Simulation summary

- hexagonal niobium monoselenide (space group P6<sub>3</sub>/mmc): r²SCAN (remark: without LO-TO splitting) highest Γ-point phonon frequency 233 cm⁻¹
- cubic potassium vanadium manganese fluoride (K<sub>2</sub>VMnF<sub>6</sub>) (space group Fm-3m): PBEsol+U (remark: without LO-TO splitting) highest Γ-point phonon frequency 524 cm⁻¹
- low-temperature tetragonal (LTT) Nd<sub>2</sub>NiO<sub>4</sub>: r²SCAN+U (remark: without LO-TO splitting) highest Γ-point phonon frequency 705 cm⁻¹
- HZO (space group Cmmm): r²SCAN (remark: without LO-TO splitting) highest Γ-point phonon frequency 789 cm⁻¹
- tetragonal aluminium niobate (space group I4<sub>1</sub>md), applied [001]–[100] shear of +1.5%: HSE (remark: without LO-TO splitting) highest Γ-point phonon frequency 881 cm⁻¹
- tetragonal Zn<sub>5</sub>SeTe<sub>4</sub> (space group I-4m2): MACE-MPA-0 (machine-learned potential) (remark: without LO-TO splitting) highest Γ-point phonon frequency 199 cm⁻¹
- WOCl4 (space group I4), -0.5% biaxial strain in the (001) plane: r²SCAN+rVV10 (remark: without LO-TO splitting) highest Γ-point phonon frequency 822 cm⁻¹
- monoclinic RbBiSiS<sub>4</sub> (space group P2<sub>1</sub>/c): r²SCAN+rVV10 (remark: without LO-TO splitting) highest Γ-point phonon frequency 554 cm⁻¹
- monoclinic CdAlSiN<sub>3</sub> (space group P2<sub>1</sub>), biaxially strained by +3% in the (100) plane: r²SCAN (remark: without LO-TO splitting) highest Γ-point phonon frequency 871 cm⁻¹
- hexagonal neodymium chromium germanide (NdCrGe<sub>3</sub>) (space group P6<sub>3</sub>/mmc): r²SCAN (remark: without LO-TO splitting) highest Γ-point phonon frequency 290 cm⁻¹
- rhombohedral InGa<sub>3</sub>AsP<sub>3</sub> (space group R3m): GGA-PBEsol (remark: without LO-TO splitting) highest Γ-point phonon frequency 367 cm⁻¹
- tetragonal Zr<sub>2</sub>Ag<sub>3</sub> intermetallic (space group P4/nmm), biaxially strained by -1% in the (100) plane: GGA-PBEsol (remark: without LO-TO splitting) highest Γ-point phonon frequency 221 cm⁻¹
- cubic HfPdAgAl intermetallic (space group F-43m): HSE (remark: without LO-TO splitting) highest Γ-point phonon frequency 222 cm⁻¹
- PbS2 (space group Pnnm): r²SCAN+rVV10 (remark: has imaginary modes; without LO-TO splitting) highest Γ-point phonon frequency 490 cm⁻¹
- orthorhombic SrCu<sub>2</sub>GeSe<sub>4</sub> (space group Ama2): r²SCAN (remark: without LO-TO splitting) highest Γ-point phonon frequency 280 cm⁻¹
- trigonal calcium yttrium sulfide (Ca<sub>2</sub>YS<sub>3</sub>) (space group P-3m1), [0001] axis strained uniaxially by +1.5%: PET-OMat-S (machine-learned potential) (remark: without LO-TO splitting) highest Γ-point phonon frequency 292 cm⁻¹
- TlDyTe2 (space group R-3m): r²SCAN+rVV10 (remark: without LO-TO splitting) highest Γ-point phonon frequency 143 cm⁻¹
- La8As2Te4SeS (space group C2/m): PET-OMat-S (machine-learned potential) (remark: without LO-TO splitting) highest Γ-point phonon frequency 225 cm⁻¹
- Mg3ZnSe4 (space group Amm2), +1% biaxial strain in the (010) plane: r²SCAN (remark: without LO-TO splitting) highest Γ-point phonon frequency 310 cm⁻¹
- CuN2 (space group R-3m): LDA (remark: without LO-TO splitting) highest Γ-point phonon frequency 363 cm⁻¹
- monoclinic K<sub>2</sub>WO<sub>2</sub>F<sub>4</sub> (space group C2/m): r²SCAN+D3(BJ) (remark: without LO-TO splitting) highest Γ-point phonon frequency 878 cm⁻¹
- CoSi2 (space group I4/mcm): LDA (remark: without LO-TO splitting) highest Γ-point phonon frequency 440 cm⁻¹
- orthorhombic GeSi<sub>3</sub>O<sub>8</sub> (space group Pmmm): PET-OMAD-S (machine-learned potential) (remark: without LO-TO splitting) highest Γ-point phonon frequency 902 cm⁻¹
- monoclinic sodium titanium chromium sulfide (Na<sub>2</sub>TiCrS<sub>4</sub>) (space group P2/m): GGA-PBEsol (remark: doubtful; without LO-TO splitting) highest Γ-point phonon frequency 368 cm⁻¹
- rhombohedral indium gallium nitride (In<sub>2</sub>Ga<sub>5</sub>N<sub>7</sub>) (space group R3m): MACE-MPA-0+D3(BJ) (machine-learned potential) (remark: without LO-TO splitting) highest Γ-point phonon frequency 712 cm⁻¹
- C3H9AlO9 (space group R-3): r²SCAN+rVV10 (remark: without LO-TO splitting) highest Γ-point phonon frequency 3212 cm⁻¹
- tetragonal copper aluminum gallium selenide (Cu<sub>2</sub>AlGaSe<sub>4</sub>) (space group I-4): PET-OMat-S (machine-learned potential) (remark: without LO-TO splitting) highest Γ-point phonon frequency 333 cm⁻¹
- ZnCd4S2Se3 (space group R3m), +2% biaxial strain in the (0001) plane: HSE (remark: without LO-TO splitting) highest Γ-point phonon frequency 291 cm⁻¹
- cubic iron tantalum fluoride (FeTaF<sub>6</sub>) (space group Fm-3m): CHGNet 0.3.0 (machine-learned potential) (remark: without LO-TO splitting) highest Γ-point phonon frequency 548 cm⁻¹
- gray arsenic, [11-20] axis strained uniaxially by -1%: rVV10 (remark: without LO-TO splitting) highest Γ-point phonon frequency 250 cm⁻¹ [experimental value: unstrained As (R-3m): highest zone-centre phonon = 257 cm⁻¹ (A1g mode, crystalline As, Raman spectroscopy)]
- monoclinic lanthanum sodium bismuth sulfide (LaNa<sub>2</sub>BiS<sub>4</sub>) (space group P2/m): MACE-MPA-0 (machine-learned potential) (remark: without LO-TO splitting) highest Γ-point phonon frequency 254 cm⁻¹
- tetragonal YBiO<sub>2</sub>I<sub>2</sub> (space group P4mm), under biaxial strain of +3% in the (001) plane, other dimensions fixed: HSE06+D3(BJ) (remark: without LO-TO splitting) highest Γ-point phonon frequency 465 cm⁻¹